Simulation summary

Q: What does r2SCAN meta-GGA give for MnPd2Au6 (space group No. 12)?
A: The principal EFG component Vzz at the Mn site is -0.72 ×10²¹ V/m², the asymmetry parameter η of the Mn EFG tensor is 0.92, the unsigned quadrupole coupling constant (QCC) of Mn is 5.71 MHz, the highest ν_NQR(Mn) is 1.53 MHz, the principal EFG component Vzz at the Pd site is -2.75 ×10²¹ V/m² and the asymmetry parameter η of the Pd EFG tensor is 0.09.

Q: What does r2SCAN meta-GGA give for Ga2CrPuO8 (space group No. 65)?
A: The distance to the convex hull is 126 meV per atom, the atomization energy per atom is 5.14 eV per atom, the calculated density is 7.24 g/cm^3 and the SOC-corrected formation energy is -2.250 eV per atom.

Task: estimate the r2SCAN meta-GGA result for CoRh4Ge2 (space group No. 166).
Answer: partial DOS of Co 3d states at EF per eV and Co atom 0.51, partial DOS of Rh 4d states at EF per eV and Rh atom 0.33, partial DOS of Ge 4s states at EF per eV and Ge atom 0.037 and partial DOS of Ge 4p states at EF per eV and Ge atom 0.16

Q: What does MACE-MPA-0 (machine-learned potential) give for L12 VRh3?
A: The frequency of the lowest Γ-point optical mode (negative values denote imaginary frequencies) is 127.9 cm⁻¹.